Laboratory data

formula	cell volume (measured) [Å³]
PuH2 (cubic, Fm-3m, Z = 4, 300 K)	154